{"compound": "beta-gallium oxide", "space_group": "C2/m, no. 12", "system": "pair made of Be at the Ga position and Hf at the Ga position", "method": "HSE", "ε(+1/0) − Ev [eV]": 0.73, "Ec − ε(+1/0) [eV]": 3.46}
{"compound": "LiHg2AlSe4", "space_group": "I-4, no. 82", "system": "+1% (110) biaxial strain", "method": "GGA-PBEsol", "lowest zone-center optical phonon frequency (negative if imaginary) [cm⁻¹]": 28.61}
{"compound": "Rh2GeSb", "space_group": "Pmc21, no. 26", "system": "(010) surface plane, Ge-terminated, with Rh beneath and, on the other side, Sb-terminated, with Rh beneath", "method": "r²SCAN", "mean surface energy γ [J m⁻²]": 1.45, "average tensile surface stress (τ11 + τ22)/2 [N/m]": -0.2}
{"compound": "wurtzite magnesium telluride", "lab value": "formation enthalpy -209.2 kJ/mol, or -1.084 eV/atom (wurtzite, 298 K)", "method": "SCAN", "heat of formation [eV atom⁻¹]": -1.0}
{"compound": "Ta2Nb", "space_group": "I4/mmm, no. 139", "method": "PET-MAD-S 1.6 (machine-learned potential)", "Voigt–Reuss–Hill shear modulus [GPa]": 27.84, "Young's modulus (Voigt–Reuss–Hill average) [GPa]": 77.74, "C11 [GPa]": 152.6, "C12 [GPa]": 111.0, "C13 [GPa]": 112.0, "C33 [GPa]": 149.2}
{"compound": "InGa4P2Bi3", "space_group": "Imm2, no. 44", "method": "PET-MAD-S 1.6 (machine-learned potential)", "remark": "without LO-TO splitting", "ω_max(Γ) [cm⁻¹]": 330}
{"compound": "film of cubic SrTiO3(110) on tetragonal PdS(101), fit 2", "method": "r2SCAN+rVV10", "W_sep [J m⁻²]": 0.823, "minimum interfacial distance [Å]": 2.02, "interface dipole (ID) [eV]": -0.768}
{"compound": "C12H14N2O8S2", "space_group": "P21/c, no. 14", "method": "r2SCAN+rVV10", "occupation n_2p per C atom": 2.9, "DOS-weighted average of E − E_VBM over occupied C 2p states [eV]": -4.79, "occupation n_1s per H atom": 0.7, "DOS-weighted average of E − E_VBM over occupied H 1s states [eV]": -5.53, "occupation n_2p per O atom": 4.7, "DOS-weighted average of E − E_VBM over occupied O 2p states [eV]": -2.77}